rock-salt manganese(II) telluride
functional: r2SCAN+rVV10
unit-cell volume (8 atoms): 195.4 Å³

cubic BaPtAs
functional: PET-OMAD-S (machine-learned potential)
unit-cell volume (12 atoms): 302.7 Å³

ZrWO5 (space group I4mm, No. 107)
functional: GGA-PBEsol
unit-cell volume: 273.5 Å³
number of atoms in the cell: 14
volume per atom: 19.53 Å³

Cs2LaLuS4 (space group P-3m1)
functional: r2SCAN meta-GGA
unit-cell volume (8 atoms): 242.3 Å³
volume per atom: 30.29 Å³

Ag2GeSSe2 (space group Cmc21)
functional: HSE06 hybrid DFT
unit-cell volume: 594.4 Å³
number of atoms in the cell: 24

SiSn (space group Imm2)
functional: GGA-PBEsol
unit-cell volume (12 atoms): 320.7 Å³
volume per atom: 26.73 Å³

InGa2AlAs4 (space group Amm2, No. 38)
functional: r2SCAN+D4
unit-cell volume: 382.3 Å³
number of formula units Z: 2
volume per atom: 23.90 Å³

In5P3As2 (space group R3m, No. 160)
functional: GFN1-xTB (tight binding)
unit-cell volume (hexagonal axes, 30 atoms): 813.4 Å³
volume per atom: 27.11 Å³

YSb3Te6 (space group P21/m)
functional: r2SCAN+rVV10
unit-cell volume (20 atoms): 666.0 Å³

Hg3S2Te (space group I-4m2, No. 119)
functional: WC
unit-cell volume: 342.9 Å³
number of atoms in the cell: 12

Na4TlI5 (space group Immm, No. 71)
functional: PET-MAD-S 1.6 (machine-learned potential)
unit-cell volume: 707.3 Å³
number of formula units Z: 2
volume per atom: 35.37 Å³

MnNi (space group R-3m)
functional: PET-OMat-S (machine-learned potential)
unit-cell volume (hexagonal axes, 6 atoms): 64.48 Å³

vacancy-ordered double perovskite cesium hexachlorotellurate
functional: HSE06 hybrid DFT
unit-cell volume (Z = 4): 1237 Å³
volume per atom: 34.35 Å³

Ac2OsSiAs (space group P4/nmm, No. 129)
functional: r2SCAN meta-GGA
unit-cell volume: 279.2 Å³
number of formula units Z: 2

half-Heusler LuAuSn
functional: MACE-MPA-0 (machine-learned potential)
unit-cell volume (12 atoms): 292.8 Å³

PtAuIn2 (space group P-3m1, No. 164)
functional: r2SCAN meta-GGA
unit-cell volume: 85.49 Å³
number of formula units Z: 1

MgGeO3 (magnesium metagermanate) (space group I4/mcm, No. 140)
functional: MACE-MPA-0 (machine-learned potential)
unit-cell volume (Z = 4): 197.0 Å³

KBS2 (potassium metathioborate) (space group R-3c, No. 167)
functional: r2SCAN+rVV10
unit-cell volume (hexagonal axes): 1729 Å³
number of formula units Z: 18
volume per atom: 24.01 Å³

Li4PdF2 (space group P3m1, No. 156)
functional: r2SCAN meta-GGA
unit-cell volume (Z = 1): 78.33 Å³
volume per atom: 11.19 Å³

Mg3Sc4Rh (space group P4/mmm, No. 123)
functional: SevenNet-0 (machine-learned potential)
remark: doubtful: it relaxed to a cell whose proportions differ from the given one's by over 8%
unit-cell volume (Z = 1): 172.4 Å³

Cd5OS4 (space group I-4m2, No. 119)
functional: HSE06 hybrid DFT
unit-cell volume: 465.2 Å³
number of formula units Z: 2

Au2In (space group Fd-3m, No. 227)
functional: OFR2
unit-cell volume (Z = 8): 478.5 Å³

Ta2Co (space group I4/mcm, No. 140)
functional: PET-OMAD-S (machine-learned potential)
unit-cell volume: 180.8 Å³
number of formula units Z: 4

Pt2Pd3 (space group C2/m, No. 12)
functional: PET-OMat-S (machine-learned potential)
unit-cell volume (Z = 2): 153.6 Å³
volume per atom: 15.36 Å³